Computed values

- NaAgRuF<sub>6</sub> (P-31c): DFT-r2SCAN shortest Ru–F distance 1.93 Å, shortest Na–F distance 2.29 Å, shortest Ag–F distance 2.43 Å
- cubic CsH(100)/tetragonal PbTiO<sub>3</sub>(100) heterointerface: r²SCAN+rVV10 with HSE06 band edges band offset VBM(CsH) − VBM(PbTiO<sub>3</sub>) 0.686 eV, band offset CBM(CsH) − CBM(PbTiO<sub>3</sub>) 1.05 eV
- Sc<sub>5</sub>Ni<sub>2</sub> (C2/c): DFT-r2SCAN zz component of the Ni electric-field-gradient tensor in its principal axis system 6.89 ×10²¹ V/m², quadrupole asymmetry parameter for nickel 0.79, absolute value of the nuclear quadrupole coupling constant of nickel 27.0 MHz, Ni NQR frequency ν<sub>NQR</sub> (highest line) 14.8 MHz
- Mg<sub>2</sub>Pd<sub>4</sub>SnBi (R-3m): DFT-r2SCAN interband imaginary permittivity ε″ at 0.5 eV 43, interband imaginary permittivity ε″ at 0.75 eV 24, interband imaginary permittivity ε″ at 1 eV 15, interband imaginary permittivity ε″ at 1.25 eV 13, interband imaginary permittivity ε″ at 1.5 eV 9.5, interband imaginary permittivity ε″ at 2 eV 11
- NiP<sub>2</sub>Se<sub>6</sub> (C2): HSE06 + spin-orbit coupling intrinsic conductivity normalised by the relaxation time τ at 300 K 5e-05 ×10¹⁸ per Ω m s, intrinsic conductivity normalised by the relaxation time τ at 600 K 0.033 ×10¹⁸ per Ω m s, intrinsic conductivity normalised by the relaxation time τ at 900 K 0.36 ×10¹⁸ per Ω m s
- Ca<sub>3</sub>Pd<sub>2</sub>As<sub>4</sub> (C2/m): DFT-r2SCAN small-sphere absorption in water over the 400–700 nm range 12 μm²/μm³, small-sphere absorption in water over the 700–1350 nm range 6.4 μm²/μm³
- ZnInGaO<sub>4</sub> (R3m): r²SCAN, without spin-orbit coupling, averaged at 300 K, over all directions direction-averaged hole mass 2.32 mₑ
- HgCd<sub>3</sub>As<sub>2</sub>Br<sub>2</sub> (Pmma): r²SCAN+rVV10 net spin moment 0.0 μB/atom